[MS2] Bi3(TeO6)(BO3) (space group P63): cell volume (28 atoms) = 390.9 Å³
[r2SCAN] YIn2As3 (space group I4/mmm): cell volume (12 atoms) = 286.0 Å³
[r2SCAN] Cu3S2Se (space group R3m): cell volume (hexagonal axes, Z = 3) = 326.7 Å³
[r2SCAN+rVV10] Cs2NaPbBr5 (space group Cmc21): cell volume (36 atoms) = 1338 Å³
[r2SCAN] α-CsSnI3 (space group Pm-3m): cell volume = 243.4 Å³, number of atoms in the cell = 5
[HSEsol] Mo2C (space group Pbcn): cell volume (12 atoms) = 143.8 Å³
[SG4] Mg4IrNiIn2 (space group P-6m2): cell volume = 149.6 Å³, number of atoms in the cell = 8, volume per atom = 18.70 Å³
[PBEsol] Ca6Sb5P (space group P31m): cell volume (Z = 1) = 361.6 Å³, volume per atom = 30.14 Å³
[r2SCAN-L] LiAlSn2O6 (space group R3): cell volume (hexagonal axes, Z = 3) = 319.3 Å³, volume per atom = 10.64 Å³
[r2SCAN] Ti2In (space group I4/mmm): cell volume (6 atoms) = 111.4 Å³, volume per atom = 18.56 Å³
[r2SCAN+rVV10] K2B3C3 (space group P321): cell volume (Z = 1) = 180.8 Å³, volume per atom = 22.60 Å³
[r2SCAN+U] Na6Ni3Sn7O20 (space group Pm): cell volume = 429.1 Å³, number of formula units Z = 1, volume per atom = 11.92 Å³
[r2SCAN] Mn4Rh3Te4 (space group P-43m): cell volume = 224.7 Å³, number of formula units Z = 1
[r2SCAN] AgCuGeSe3 (space group Cc): cell volume = 564.0 Å³, number of formula units Z = 4
[r2SCAN] SnPb3S4 (space group Cmmm): cell volume (16 atoms) = 415.2 Å³, volume per atom = 25.95 Å³
[BEEF-vdW] WIr (space group Cmmm): cell volume = 123.4 Å³, number of formula units Z = 4, volume per atom = 15.42 Å³
[r2SCAN] Mo2Pd2GeSi (space group Pmc21): cell volume (12 atoms) = 175.7 Å³, volume per atom = 14.64 Å³
[PET-OMAD-S (machine-learned potential)] Ca2Ag5Al2 (space group P4/mmm): cell volume = 181.9 Å³, number of formula units Z = 1
[PBEsol] NaYS2 (space group R-3m): cell volume (hexagonal axes, 12 atoms) = 264.7 Å³, volume per atom = 22.06 Å³
[GFN1-xTB (tight binding)] Al3BP4 (space group Pmm2): cell volume = 151.8 Å³, number of atoms in the cell = 8
[SevenNet-0 (machine-learned potential)] VIr7 (space group Fm-3m): cell volume (Z = 4) = 461.6 Å³, volume per atom = 14.43 Å³
[AM05] ScNi (space group Pm-3m): cell volume = 30.50 Å³, number of formula units Z = 1
[PBEsol] CoPt2Ni2Si4 (space group P3m1): cell volume (Z = 1) = 123.1 Å³
[LDA] Sr2ZnSn2OS6 (space group P-421m): cell volume (Z = 2) = 559.7 Å³, volume per atom = 23.32 Å³
[r2SCAN] LuScSi2O7 (space group C2): cell volume (22 atoms) = 263.3 Å³, volume per atom = 11.97 Å³
[BEEF-vdW] orthorhombic Bi2S3: cell volume (Z = 4) = 547.0 Å³
[r2SCAN] Ta3W4Mo2 (space group P-3m1): cell volume = 147.7 Å³, number of formula units Z = 1
[r2SCAN] KZnScSeS2 (space group Cmc21): cell volume (24 atoms) = 562.3 Å³
[r2SCAN] SrAl2Si2O8 (space group P-3c1): cell volume = 355.7 Å³, number of formula units Z = 2, volume per atom = 13.68 Å³
[BEEF-vdW] Cd2GeO4 (space group I4/mmm): cell volume (14 atoms) = 169.5 Å³
[r2SCAN] Zr3InC2Bi (space group P21/m): cell volume (Z = 2) = 261.5 Å³
[r2SCAN] MgMoRuIr (space group F-43m): cell volume = 235.4 Å³, number of atoms in the cell = 16, volume per atom = 14.71 Å³